With r2SCAN+rVV10, we obtain for Ba6RhP2I3 [C2/m] a distance to the convex hull of 0.0 meV per atom, an atomization energy per atom of 4.02 eV per atom, a mass density of 4.89 g cm⁻³ and a formation energy with SOC of -1.463 eV per atom.
With DFT (r2SCAN), we obtain for SiGe4 [R-3m] (at 3 GPa) a cell volume per atom of 21.4 Å3/atom.